Computed values

formula & space group & theory & result \\
\hline
Ba$_2$PtCu intermetallic & R3m, No. 160 & r2SCAN meta-GGA & bulk modulus 19 GPa \\
NbCo2Ag & Pm-3m & PET-OMat-S (machine-learned potential) & v$_t$ (polycrystal) 2.312 km/s; Debye temperature Θ$_D$ from the average sound velocity 319.6 K \\
potassium thallium yttrium chloride KTl$_2$YCl$_6$ & P2$_1$/c, No. 14 & r2SCAN+rVV10 & calculated E$_g$ (direct) 4.69 eV; calculated fundamental gap including spin–orbit effects 4.31 eV \\
MoSe$_2$(0001) covered by PbTe(111) & - & r2SCAN+rVV10 with HSE06 band edges & E$_v$(film) - E$_v$(substrate) 0.806 eV \\